DFT results

CeCuIn₂ in Cmcm, No. 63 by SevenNet-l3i5 (machine-learned potential) (remark: doubtful: it relaxed to a cell whose proportions differ from the given one's by over 8%; without LO-TO splitting) => highest phonon wavenumber at q = 0 (without LO–TO splitting) 158 cm-1
AlGa₇P₈ in F4̄3m, No. 216, P-on-Ga antisite (P(Ga)), site 4a at 0 0 0 by r²SCAN with HSE06 band edges => ZPL energy for hole capture by the 0 charge state 1.30 eV, lattice relaxation energy for hole capture by the 0 charge state 0.21 eV, avg. phonon energy (h⁺ capture at q = 0) 34 meV, lower bound on the electron–phonon coupling strength (Huang–Rhys S) for hole capture at defect charge 0 6.0, ΔE_b (classical, nonradiative hole capture, q = 0) 1.45 eV, free-to-bound emission peak (radiative hole capture, initial q = 0) 1.10 eV
HfO₄Sn in P2/c, No. 13 by r²SCAN => compression modulus 198 GPa
MgAg2SnSe4 in I-42m, -0.75% biaxial strain in the (110) plane by TPSSh => computed E_g (direct) 0.864 eV
gudmundite (FeSSb), Br-for-S substitution (Br(S)), in the growth that favours it most by r²SCAN with HSE06 band edges => formation energy (E_F = E_g/2) 1.72 eV
MnRh₂Si in P4/mmm, No. 123 by r²SCAN => rhodium electric field gradient (V_zz) 1.42 ×10²¹ V/m², asymmetry parameter of the electric field gradient at Rh 0.00, manganese electric field gradient (V_zz) 0.02 ×10²¹ V/m², silicon electric field gradient (V_zz) -2.00 ×10²¹ V/m², asymmetry parameter of the electric field gradient at Si 0.00
B₆Mn₂₂Sn in Fm3̄m, No. 225, double counting: fixed, bands: r2scan, kelvin: 600 by r²SCAN+DMFT at 600 K with a fixed double counting, paramagnetic => energy gap from paramagnetic DMFT 0.0 eV, local magnetic moment at long times in dynamical mean-field theory 1.71 Bohr magnetons, DMFT instantaneous local magnetic moment 2.68 Bohr magnetons
AsLaPt in P6₃/mmc, No. 194 by r²SCAN => ρλ figure of merit along the worst transport axis 90.7 ×10⁻¹⁶ Ω m²